Compound & Space group & Case & Theory & Superconducting critical temperature T$_c$ at a hole concentration of 0.1 per atom in r2SCAN [K] & r2SCAN-based critical temperature for superconductivity in anisotropic theory under p-type doping of 0.1 holes per atom [K] & e-ph coupling parameter for 0.1 doped holes per atom using the r²SCAN functional & r2SCAN ω$_{ln}$ for hole doping of 0.1 per atom [meV] \\
\hline
SnAs$_2$Te$_4$ & R$\bar{3}$m, #166 & carriers: holes, per-atom: 0.1 & r2SCAN & 4.2 & 4.4 & 0.75 & 9.2 \\